First-principles data

According to hybrid DFT (HSE06), a selenium-on-zinc antisite in spinel Y2ZnSe4 (remark: further charges may be stable) has an E(2+/+) - E_VBM of 0.09 eV, an E_CBM - E(2+/+) of 0.97 eV, an E(+/0) - E_VBM of 0.18 eV and an E_CBM - E(+/0) of 0.88 eV.
At the r²SCAN+rVV10 level, CsAgNpS3 [Cmcm] shows a bulk/shear modulus ratio of 1.56, a longitudinal wave velocity of 3.40 km s⁻¹, a sound velocity v_T (shear mode) of 2.00 km s⁻¹, an average elastic wave velocity v_m of 2.21 km s⁻¹, a θ_Debye of 220 K and a minimal lattice thermal conductivity (k_min) of 0.46 W/m·K.
According to r²SCAN+rVV10 shifted to the HSE06 gap, GaPSe4 [#14] has a calculated onset–gap separation (E_onset − E_gap) of 0.65 eV, a direct absorption onset at α = 10 μm⁻¹ of 3.29 eV, an absorption coefficient at 589 nm from direct transitions of 0.00 per μm and an ideal solar cell efficiency for a 0.5 μm thick absorber with direct absorption only of 6.8 %.
According to hybrid DFT (HSE06), zirconium iron phosphide (Zr3Fe5P4) [#6] has a calculated VBM–CBM gap of 0.0 eV.
According to DFT (r2SCAN), Zr3Rh2Ga4 intermetallic [#174] has a colour parameter L* of 79, a redness (a*) of 0.00, a CIELAB yellow-blue coordinate b* of 6 and a CIELAB chroma of 6.
At the DFT (r2SCAN) level, chalcopyrite LiGaTe2 [I-42d] shows a mass per unit volume of 4.59 g cm⁻³, a formation energy with respect to competing phases of -30 meV/atom and a cohesive energy E_c of 2.98 eV atom⁻¹.
According to hybrid DFT (HSE06), yttrium palladium oxide (Y2PdO4) [#61] has a calculated minimum direct band gap of 2.03 eV and a calculated band gap including spin-orbit coupling of 1.89 eV.
According to DFT (r2SCAN), Sc2Ti3Si4 [P21/c] has an EFG V_zz (Sc) of 1.36 ×10²¹ V/m², an EFG asymmetry parameter η at the Sc site of 0.88, a Sc quadrupolar coupling magnitude of 7.26 MHz and a frequency of the uppermost Sc NQR line of 1.42 MHz.
According to DFT (r2SCAN), cerium yttrium nitride (Ce3Y5N8) [#166] has a net magnetization of 0.1 Bohr magnetons per atom.
According to PET-MAD-S 1.6 (machine-learned potential), Mg2LaCuP3 [P63/mmc] has a bulk modulus of 65 GPa.
At the DFT (r2SCAN) level, La3Zr3Pd8 intermetallic [#146] shows a calculated VBM–CBM gap of 0.0 eV.
At the r²SCAN+U level, CoPd2F9 [C2] shows a net magnetization of 0.2 Bohr magnetons per atom.
At the SevenNet-0 (machine-learned potential) level, Be4Te3O [#215] shows a v_L (polycrystal) of 4.214 km s⁻¹, a polycrystalline shear wave velocity of 2.040 km s⁻¹ and a Debye temperature from elastic constants of 263.0 K.
At the DFT (r2SCAN) level, manganese cadmium selenide (MnCd3Se4) [#111] shows a m_e* of 0.15 mₑ.
According to DFT (r2SCAN), YbNiIn2 intermetallic [#63] has a 5d orbital population per Yb atom (occupied states) of 1.9, a DOS-weighted average of E − E_F over occupied Yb 5d states of -3.24 eV, a 4f orbital population per Yb atom (occupied states) of 13.7, a DOS-weighted average of E − E_F over occupied Yb 4f states of -0.27 eV, a 3d orbital population per Ni atom (occupied states) of 8.9 and a DOS-weighted average of E − E_F over occupied Ni 3d states of -1.64 eV.
At the DFT (r2SCAN) level, GaAlAsP [#9] shows a cell volume per atom of 22 Å³/atom.